DFT results

Fd-3m MgSc2S4(100) on Fd-3m Si(100), fit 2 was studied in r2SCAN+rVV10 with HSE06 band edges, where its hole barrier from MgSc2S4 into Si equals -1.33 eV and its electron barrier from Si into MgSc2S4 equals 0.158 eV.
Pbcn MgTe2O5(010) on P63/m LaBr3(10-11) was studied in r2SCAN+rVV10 with HSE06 band edges, where its hole barrier from MgTe2O5 into LaBr3 equals 0.89 eV and its electron barrier from LaBr3 into MgTe2O5 equals -0.24 eV.
the CsBr(110)/MgSe(100) heterojunction, coincidence cell 2 was studied in r2SCAN+rVV10 with HSE06 band edges, where its hole barrier from CsBr into MgSe equals -1.58 eV and its electron barrier from MgSe into CsBr equals 1.45 eV.
the SnSb2Te4(0001)/Ca2Ge(100) heterojunction was studied in r2SCAN+rVV10 with HSE06 band edges, where its hole barrier from SnSb2Te4 into Ca2Ge equals -0.24 eV and its electron barrier from Ca2Ge into SnSb2Te4 equals -0.71 eV.